* orthorhombic TlBiPd₂O₆ (#66): r2SCAN+rVV10 cell volume V 527.2 Å³, number of formula units Z 4
* trigonal Ta₂NCl₂ (#164): PBE cell volume V 96.20 Å³, number of formula units Z 1, volume per atom 19.24 Å³